triclinic C12H20N2O6 (space group No. 2) by r²SCAN with spin–orbit coupling => electronic band gap at the r2SCAN+SOC level 5.06 eV
trigonal Mo3Se6Te2W (space group No. 156) by r²SCAN+rVV10 => elastic shear modulus 34.5 GPa, elastic modulus (E) 83.5 GPa, Poisson ratio 0.21, mass per unit volume 7.62 g/cm3, modulus of hydrostatic compression 37.7 GPa, universal anisotropic index 3.5